Computed values

Ni2AsS2 in P6_3/mmc / r²SCAN+rVV10 / plasma energy 3.25 eV / root mean square (RMS) electron velocity on the Fermi surface 4.24 ×10⁵ m/s / bulk resistivity × electron mean free path 20.5 ×10⁻¹⁶ Ω m² / lowest plasma frequency ω_p 2.53 eV / largest intraband plasma frequency 3.55 eV / resistivity scaling figure of merit ρλ for the best axis 16.7 ×10⁻¹⁶ Ω m²
Co2CaC2 in I4/mmm / r2SCAN / plasma energy 3.94 eV / root mean square (RMS) electron velocity on the Fermi surface 5.50 ×10⁵ m/s / bulk resistivity × electron mean free path 17.6 ×10⁻¹⁶ Ω m² / lowest plasma frequency ω_p 3.65 eV / largest intraband plasma frequency 4.07 eV / resistivity scaling figure of merit ρλ for the best axis 17.3 ×10⁻¹⁶ Ω m²
AgRh2Ba5 in I4/mcm / r2SCAN / plasma energy 2.04 eV / root mean square (RMS) electron velocity on the Fermi surface 2.55 ×10⁵ m/s / bulk resistivity × electron mean free path 33.8 ×10⁻¹⁶ Ω m² / lowest plasma frequency ω_p 1.86 eV / largest intraband plasma frequency 2.35 eV / resistivity scaling figure of merit ρλ for the best axis 27.8 ×10⁻¹⁶ Ω m²
Al4Zn2Sr in Cmmm / r2SCAN / plasma energy 6.15 eV / root mean square (RMS) electron velocity on the Fermi surface 9.62 ×10⁵ m/s / bulk resistivity × electron mean free path 13.5 ×10⁻¹⁶ Ω m² / lowest plasma frequency ω_p 4.05 eV / largest intraband plasma frequency 7.14 eV / resistivity scaling figure of merit ρλ for the best axis 9.85 ×10⁻¹⁶ Ω m²
Al3CoSc6 in P2_1/m / r2SCAN / plasma energy 1.71 eV / root mean square (RMS) electron velocity on the Fermi surface 1.86 ×10⁵ m/s / bulk resistivity × electron mean free path 34.2 ×10⁻¹⁶ Ω m² / lowest plasma frequency ω_p 1.32 eV / largest intraband plasma frequency 2.12 eV / resistivity scaling figure of merit ρλ for the best axis 23.7 ×10⁻¹⁶ Ω m²
Ga2Rh2YLa in P-3m1 / r2SCAN / plasma energy 4.48 eV / root mean square (RMS) electron velocity on the Fermi surface 5.37 ×10⁵ m/s / bulk resistivity × electron mean free path 14.1 ×10⁻¹⁶ Ω m² / lowest plasma frequency ω_p 3.13 eV / largest intraband plasma frequency 5.02 eV / resistivity scaling figure of merit ρλ for the best axis 11.8 ×10⁻¹⁶ Ω m²
Ca8NiCu2 in C2/m / r²SCAN+rVV10 / plasma energy 2.55 eV / root mean square (RMS) electron velocity on the Fermi surface 3.29 ×10⁵ m/s / bulk resistivity × electron mean free path 27.2 ×10⁻¹⁶ Ω m² / lowest plasma frequency ω_p 2.16 eV / largest intraband plasma frequency 2.95 eV / resistivity scaling figure of merit ρλ for the best axis 21.1 ×10⁻¹⁶ Ω m²
Mn4Cr5 in I4/mmm / r2SCAN / plasma energy 3.80 eV / root mean square (RMS) electron velocity on the Fermi surface 3.49 ×10⁵ m/s / bulk resistivity × electron mean free path 12.2 ×10⁻¹⁶ Ω m² / lowest plasma frequency ω_p 2.94 eV / largest intraband plasma frequency 4.17 eV / resistivity scaling figure of merit ρλ for the best axis 10.2 ×10⁻¹⁶ Ω m²